Simulation summary

Q: What does r²SCAN give for MgZr2Co2 (space group P4/mbm, #127)?
A: The mean Bader charge (Mg) is 1.41 e, the mean Bader charge (Zr) is 1.18 e and the mean Bader charge (Co) is -1.89 e.

Task: estimate the r²SCAN+U result for BaV13O18 (space group P-1).
Answer: mean Bader charge (Ba) 1.65 e, mean Bader charge (V) 1.76 e and mean Bader charge (O) -1.36 e

Q: What does r²SCAN give for YBiO2S (space group P21/m, #11)?
A: The mean Bader charge (Y) is 2.18 e, the mean Bader charge (Bi) is 1.83 e, the mean Bader charge (O) is -1.33 e and the mean Bader charge (S) is -1.35 e.

Task: estimate the r²SCAN result for Ba5Ru2O9Br2 (space group P63/mmc, #194).
Answer: mean Bader charge (Ba) 1.60 e, mean Bader charge (Ru) 2.04 e, mean Bader charge (O) -1.16 e and mean Bader charge (Br) -0.82 e

Task: estimate the r²SCAN result for V5Rh6Zn (space group Immm, #71).
Answer: mean Bader charge (V) 1.09 e, mean Bader charge (Rh) -0.96 e and mean Bader charge (Zn) 0.30 e

Q: What does r²SCAN give for Zr5Ga4 (space group P63/mcm, #193)?
A: The mean Bader charge (Zr) is 1.10 e and the mean Bader charge (Ga) is -1.38 e.

Task: estimate the r²SCAN+U result for Cs4Ca3PuCl12 (space group Im-3m, #229).
Answer: mean Bader charge (Cs) 0.89 e, mean Bader charge (Ca) 1.60 e, mean Bader charge (Pu) 1.58 e and mean Bader charge (Cl) -0.83 e

Task: estimate the r²SCAN+U result for KZrVF7 (space group Pnna).
Answer: mean Bader charge (K) 0.92 e, mean Bader charge (Zr) 2.88 e, mean Bader charge (V) 1.65 e and mean Bader charge (F) -0.78 e